Computed values

We ran r2SCAN meta-GGA on LiScAl₂ in Fm-3m and found that its conventional cell volume (16 atoms) is 284.0 Å³ and its volume per atom is 17.75 Å³.
When Cd₃Hg₃S₂Se₄ in P1 is calculated with DFT (PBEsol), the unit cell volume (Z = 1) is 329.0 Å³.
When Pd2AuSn in Fm-3m is calculated with PET-MAD-S 1.6 (machine-learned potential), the unit cell volume is 272.8 Å³ and the number of atoms in the cell is 16.
When cubic BAs is calculated with revTPSS, the unit cell volume is 109.6 Å³ and the number of formula units Z is 4.
We ran PET-OMat-S (machine-learned potential) on Ni₃Fe₂Cu₃ in Cmmm and found that its cell volume is 183.2 Å³, its number of atoms in the cell is 16 and its volume per atom is 11.45 Å³.
We ran r2SCAN meta-GGA on RuPdAl₂ in Fm-3m and found that its unit cell volume is 216.5 Å³ and its number of atoms in the cell is 16.
We ran SevenNet-0 (machine-learned potential) on Ta₂WMn in P4/mmm and found that its unit cell volume is 62.86 Å³, its number of formula units Z is 1 and its volume per atom is 15.71 Å³.
When Sn2Si2Ge3C in Fmm2 is calculated with DFT (PBE), the unit cell volume (Z = 4) is 698.2 Å³ and the volume per atom is 21.82 Å³.
We ran r2SCAN meta-GGA on W2Ru6Si3Ge in I4mm and found that its conventional cell volume (24 atoms) is 320.1 Å³.
We ran DFT (PBEsol) on PbSi₈C in R3m and found that its cell volume (hexagonal axes, Z = 3) is 584.4 Å³ and its volume per atom is 19.48 Å³.
When Co₂Cu₃NiAl₆ in Pm is calculated with DFT (PBEsol), the conventional cell volume is 145.4 Å³ and the number of atoms in the cell is 12.
We ran HSE06 hybrid DFT on ordered Mg₀.₂₅Hg₀.₇₅Se in C2/m and found that its unit cell volume (16 atoms) is 395.4 Å³ and its volume per atom is 24.71 Å³.
We ran HSE06 hybrid DFT on K₂Na₂PbO₄ in C2/m and found that its conventional cell volume (18 atoms) is 304.3 Å³.
When Mg4RhCu in P4/mmm is calculated with HSE06 hybrid DFT, the unit cell volume is 103.9 Å³ and the number of formula units Z is 1.
We ran r2SCAN+rVV10 on La₃SbO in Pm-3m and found that its unit cell volume is 125.5 Å³, its number of atoms in the cell is 5 and its volume per atom is 25.11 Å³.
We ran MACE-MPA-0 (machine-learned potential) on SrFeO₂ in Cmcm and found that its unit cell volume is 249.9 Å³, its number of formula units Z is 4 and its volume per atom is 15.62 Å³.
We ran PET-OMat-S (machine-learned potential) on Ta2ZnSn in Pmmm and found that its unit cell volume (Z = 1) is 72.66 Å³.
When ordered Li₂SrGe₀.₈Si₀.₂O₄ in I-4 is calculated with r2SCAN meta-GGA, the cell volume V is 928.0 Å³ and the number of atoms in the cell is 80.
When CuZn₁₄Ga₃Al₆TaV₇N₃₂ in P1 is calculated with r2SCAN meta-GGA, the unit cell volume is 725.1 Å³, the number of formula units Z is 1 and the volume per atom is 11.33 Å³.
When K₃SbO in P1 is calculated with r2SCAN meta-GGA, the volume of the conventional unit cell (15 atoms) is 475.8 Å³.
We ran r2SCAN meta-GGA on PdGa₃ in Cmcm and found that its cell volume is 275.5 Å³ and its number of atoms in the cell is 16.
We ran r2SCAN meta-GGA on Y₂NiGa₃ in Cm and found that its conventional cell volume (Z = 2) is 228.5 Å³.
When Sn2Ge7Si3 in P3m1 is calculated with DFT-LDA, the cell volume is 279.4 Å³ and the number of atoms in the cell is 12.
We ran r2SCAN meta-GGA on PtBS₃ in R-3 and found that its unit cell volume (hexagonal axes) is 530.1 Å³ and its number of formula units Z is 6.